Calculated properties

When Ag2Au9Zn4 in P-3m1 is calculated with r²SCAN, the minimum gold–zinc bond distance d_min is 2.57 angstrom, the smallest gold–gold separation d_min is 2.80 angstrom and the minimum silver–gold bond distance d_min is 2.88 angstrom.
When Y6GeSi2S3 in C2/m, #12 is calculated with r²SCAN, the resistivity–mean free path product along the worst axis is 65.1 ×10⁻¹⁶ Ω m².
When BaRh2InGa in P4/nmm, #129 is calculated with r²SCAN, the ε_2^inter(3 eV) is 8.8 and the ε_2^inter(5 eV) is 4.1.
When HfMoP in P-62m, #189 is calculated with r²SCAN, the Fermi-level density of states g(E_F) in the presence of SOC is 0.33 per eV per atom.
We ran r2SCAN+rVV10 shifted to the HSE06 gap on C8H21O4PS in P-1, #2 and found that its long-wavelength refractive index is 1.58, its optical dielectric constant is 2.50, its RI at 589 nm is 1.59, its zero-frequency electronic birefringence Δn(0) is 0.023, its birefringence (λ = 589 nm) is 0.023 and its Abbe number is 72.
When the MgBr2(0001) (P-3m1)/CaO(100) (Fm-3m) interface is calculated with r2SCAN+rVV10, the work of separation is 0.266 J/m², the closest atomic contact across the interface is 3.26 angstrom and the dipole potential step across the interface is -0.252 eV.
When MgCdSi2P4 in I-4 (at 600 K) is calculated with r²SCAN, the a-axis phonon thermal conductivity κ_ph is 6.2 W/(m K), the lattice thermal conductivity along the b axis is 6.2 W/(m K) and the lattice thermal conductivity κ_l in the c direction is 5.7 W/(m K).
We ran r²SCAN on BaAu6Si2 in P4/mmm and found that its V_zz(Ba) is -2.52 ×10²¹ V/m², its asymmetry parameter of the electric field gradient at Ba is 0.00, its size of the Ba NMR quadrupolar coupling C_Q is 14.4 MHz, its highest pure quadrupole resonance frequency of barium is 7.20 MHz, its V_zz(Si) is 2.12 ×10²¹ V/m² and its asymmetry parameter of the electric field gradient at Si is 0.00.